Calculations on Fe₃Pt₄Cu (space group No. 123) with r2SCAN yield a closest Fe–Pt contact distance of 2.65 Å and a closest Pt–Cu contact distance of 2.66 Å.
Calculations on K₂GeF₈ (space group No. 12) with r2SCAN yield an enthalpy of formation of -2.44 eV/atom.
Calculations on ordered Sn₀.₅Ge₀.₅Se₂ (space group No. 12) (constrained to the SnPtSe₄ lattice) with rev-vdW-DF2 yield a reflectivity at 589 nm of 37.12 %, a real refractive index (589 nm) of 3.365, an extinction coefficient κ (λ = 589 nm) of 1.534, a real refractive index (193 nm) of 0.914 and an extinction coefficient κ (λ = 193 nm) of 2.304.
Calculations on FrLa(SeO₄)₂ (space group No. 147) with r2SCAN with spin–orbit coupling yield a spin splitting of the valence band of 0.00 meV, a spin-splitting coefficient α_VB of 0.00 eV Å, a conduction-band spin splitting of 0.00 meV and a conduction-band spin-splitting coefficient α of 0.00 eV Å.
With r2SCAN, we obtain for the (01-12) surface plane of B₆O (space group No. 166) (B termination above 2 B) a shift of the outer B atoms toward the vacuum, relative to the slab midplane of -0.13 Å.
With r2SCAN+rVV10, we obtain for Rb₂AgAlSb₂ (space group No. 72) a ⟨q_Bader⟩(Rb) of 0.72 e, a ⟨q_Bader⟩(Ag) of -0.06 e, a ⟨q_Bader⟩(Al) of 1.65 e and a ⟨q_Bader⟩(Sb) of -1.52 e.
With r2SCAN+rVV10 shifted to the HSE06 gap, we obtain for LaCeGeCl₂ (space group No. 156) a computed excess of the optical onset over the energy gap of 0.42 eV, an energy at which direct absorption first reaches 10 per micrometre of 1.35 eV, an α at 589 nm (direct transitions only) of 29 per μm and a maximum theoretical PV efficiency for a 0.5-micrometer-thick absorber (direct absorption only) of 19.9 %.
With r2SCAN, we obtain for half-Heusler MgNiSb (space group No. 216) an electron-phonon coupling strength of 0.27, a relative contribution of the three lowest phonon branches to λ of 39 %, a SC transition temperature (Tc) of 0.00 K, an anisotropic superconducting transition temperature of 0.00 K, a renormalized Sommerfeld coefficient γ_0(1 + λ_ep) of 4.3 mJ/(K² mol of formula units) and a N(E_F) for both spins of 0.47 per eV per atom.
Calculations on SrMgAg₂Zn₂ (space group No. 164) with optB88-vdW yield a DOS near E_F (about ±0.2 eV) of 0.417 states/eV per atom.
Calculations on SrMo₂O₄(AsO₄)₂ (space group No. 14) with r2SCAN yield an E_hull of 23 meV/atom, an atomization energy per atom of 5.09 eV/atom and a density of 4.33 g/cc.
Calculations on Lu₆In₅SbO₁₈ (space group No. 8) with r2SCANh yield a computed E_gap of 2.06 eV.
Calculations on NdRhSn (space group P-62m) with r2SCAN yield a B_0 of 108 GPa.